compound & space group & case & method & remark & highest-frequency Γ mode without LO–TO splitting [cm-1] \\
\hline
beta-WB & Cmcm & +2.4% uniaxial strain along [010] & PBEsol & without LO-TO splitting & 708 \\
AgSeO3 & P21/m & - & r²SCAN & without LO-TO splitting & 809 \\
CoCu$_4$ & R$\bar{3}$m, rhombohedral & - & MEAM (force field) & without LO-TO splitting & 226 \\
MnPdNi$_5$ & Imm2, orthorhombic & - & PET-OMat-S (machine-learned potential) & without LO-TO splitting & 269 \\
Mg2C3 & C2/m & - & PBEsol & without LO-TO splitting & 1718 \\
Co2FePb & Fm-3m & - & AM05 & without LO-TO splitting & 204 \\
SbInF$_6$ & R$\bar{3}$, rhombohedral & - & LDA & doubtful: it relaxed to a cell whose proportions differ from the given one's by over 8%; without LO-TO splitting & 527 \\
LiCuAl$_2$Se$_4$ & I$\bar{4}$, tetragonal & - & HSE06 & without LO-TO splitting & 382 \\
Ta$_4$Nb$_5$ & P$\bar{3}$m1, trigonal & - & PBEsol & without LO-TO splitting & 202 \\
Co$_4$Pt$_3$ & I4/mmm, tetragonal & - & MACE-MPA-0 (machine-learned potential) & without LO-TO splitting & 228 \\
Mg$_2$Sb$_2$O$_7$ & C2/m, monoclinic & - & HSE06 & without LO-TO splitting & 957 \\
Rb2LuSbTe4 & P2/m & - & PET-MAD-S 1.6 (machine-learned potential) & without LO-TO splitting & 142 \\
CaMgAu$_2$ & P4/mmm, tetragonal & - & HSE06 & without LO-TO splitting & 231 \\
SrSn$_4$Se$_5$ & Immm, orthorhombic & uniaxially strained by -3% along [010], zero transverse strain & PBEsol & without LO-TO splitting & 217 \\
Ti$_3$In$_5$ & Pmmm, orthorhombic & - & HSE06 & without LO-TO splitting & 276 \\
GeTeSe & Immm & - & r2SCAN+rVV10 & without LO-TO splitting & 287 \\